Computed values

Task: estimate the r2SCAN result for W2MoMnB4 in Pmm2.
Answer: DOS at E$_{F}$ with SOC 0.31 per eV per atom

Task: estimate the r2SCAN result for the (100) surface of NaAgMoO4 in Imma.
Answer: surface energy 0.6 J m⁻²

Task: estimate the HSE06 result for DyZnPO in #166.
Answer: electronic contribution to the dielectric constant 7.20, optical index n 2.68, birefringence magnitude 0.129, sub-gap reflectivity R 0.209 and electronic polarizability volume 10.5 Å³ per formula unit

Q: What does r2SCAN give for NdAgPb in #186?
A: The incompressibility is 67 GPa.

Q: What does r²SCAN+SOC give for holes in Ga$_{7}$S$_{10}$ in #155 (remark: The holes are so heavy that they may hop rather than move in bands, which the calculation assumes)?
A: The (PF/τ)_max (300 K) is 5.2 ×10¹⁰ W/(m K² s), the (PF/τ)_max (600 K) is 8.9 ×10¹⁰ W/(m K² s) and the (PF/τ)_max (900 K) is 12 ×10¹⁰ W/(m K² s).

Task: estimate the r2SCAN result for ScGaS3 in Pnma.
Answer: single-axis rms displacement u$_{rms}$ (Sc, 0 K) 0.049 Å, single-axis rms displacement u$_{rms}$ (Ga, 0 K) 0.045 Å and single-axis rms displacement u$_{rms}$ (S, 0 K) 0.052 Å

Task: estimate the HSE06 result for the Ga–vacancy complex (Ga$_{Zn}$–Va$_{In}$) in InGaZnO$_{4}$ (IGZO) in #10 (ordered arrangement of the alloy atoms) (remark: the host may rearrange around Ga_Zn–v_In(+1); Ga_Zn–v_In can rearrange into a lower defect; the host may rearrange around v_In(0)).
Answer: complex binding energy (isolated defects minus complex) for (Ga$_{Zn}$-Va$_{In}$)$^{+}$ formed from Ga$_{Zn}^{+}$ + Va$_{In}^{0}$ 0.01 eV

Q: What does HSE06 give for NiCoP$_{2}$O$_{7}$ (nickel cobalt pyrophosphate) in #5?
A: The electronic contribution to the dielectric constant is 3.08, the optical index n is 1.76, the birefringence magnitude is 0.023, the sub-gap reflectivity R is 0.075 and the electronic polarizability volume is 11.5 Å³ per formula unit.

Q: What does r2SCAN give for SrNiAs2 in Cmcm?
A: The incompressibility is 79 GPa.

Q: What does r2SCAN give for Hf$_{4}$VFe$_{5}$ in #123?
A: The V magnetic moment is -1.73 Bohr magnetons.

Q: What does r²SCAN+rVV10 give for Ca$_{6}$Bi$_{3}$O$_{2}$ in #139?
A: The nearest-neighbour bond length d(Ca–O) is 2.28 Å and the nearest-neighbour bond length d(Ca–Bi) is 3.24 Å.

Q: What does HSE06 give for Mn3VCl8 in R-3m?
A: The largest absolute integrated magnetization in any Mn atomic sphere is 4.49 Bohr magnetons and the largest absolute integrated magnetization in any V atomic sphere is 2.50 Bohr magnetons.

Task: estimate the HSE06+SOC result for ReTe$_{2}$ (rhenium ditelluride) in #2.
Answer: ratio of electrical conductivity to relaxation time at 600 K without doping 0.0039 ×10¹⁸ per Ω m s and ratio of electrical conductivity to relaxation time at 900 K without doping 0.091 ×10¹⁸ per Ω m s

Task: estimate the r2SCAN result for the (111) FeNi$_{12}$Ga$_{2}$Sb surface in #139.
Answer: surface energy 1.8 J m⁻²

Task: estimate the r²SCAN+rVV10 result for amorphous Sn$_{0.48}$In$_{0.3}$Ga$_{0.22}$O$_{1.74}$ (remark: a learned potential made the glass; this method failed its lab check; its conductivities tend to be low).
Answer: diffuson thermal conductivity (Allen-Feldman) at 300 K 0.803 W m⁻¹ K⁻¹ and thermal diffusivity α at 300 K 0.325 mm²/s

Q: What does PET-OMAD-S (machine-learned potential) give for LaYGa$_{2}$In$_{2}$ in #164?
A: The incompressibility is 58 GPa.

Q: What does r²SCAN+rVV10 give for antimony-121 Mössbauer spectra of AcCuSb$_{2}$ in #129?
A: The mean isomer shift δ with respect to InSb is 0.22 mm/s.

Task: estimate the HSE03 result for Ti$_{3}$Mo$_{5}$ in #123.
Answer: theoretical E$_{gap}$ 0.0 eV

Q: What does r2SCAN give for the Mo 3d core level of D019 MoCo3 in P63/mmc (reference: molybdenum, in space group 229)?
A: The Fermi-referenced E$_{B}$ is 227.86 eV, the binding energy shift ΔE$_{B}$ is -0.04 eV, the initial-state shift is 0.08 eV and the screening correction to the initial-state core-level shift is -0.12 eV.

Task: estimate the r2SCAN result for YMnRuGe$_{2}$ in #119.
Answer: nearest-neighbour bond length d(Mn–Ge) 2.46 Å, nearest-neighbour bond length d(Ru–Ge) 2.46 Å and nearest-neighbour bond length d(Y–Ge) 3.11 Å

Q: What does HSE06 give for a N atom occupying an O site in amorphous O$_{0.6667}$Te$_{0.3333}$ (average over sites) (remark: this method missed its lab check; a learned potential made the glass)?
A: The ε$_{vert}$(0→-1) − E$_{VBM}$ is 2.28 eV, the vertical defect level below E$_{c}$, charge state 0 to -1 is 1.64 eV, the ε$_{vert}$(-1→0) − E$_{VBM}$ is 0.20 eV and the vertical defect level below E$_{c}$, charge state -1 to 0 is 3.73 eV.

Task: estimate the r²SCAN-L result for WMoSi$_{2}$C$_{4}$ in #156.
Answer: volume 12 Å³/atom

Q: What does r²SCAN+rVV10 give for La$_{3}$ZnN in #167?
A: The product of resistivity and electron mean free path along the least favourable axis is 86.3 ×10⁻¹⁶ Ω m².

Task: estimate the r²SCAN+rVV10 with HSE06 band edges result for a vanadium atom occupying a Mg lattice site in Mg$_{3}$TeSe$_{2}$ in #9 (4a site at (0.03, 0.41, 0.02)).
Answer: PL FWHM (300 K, electron capture, initial charge +1) 0.35 eV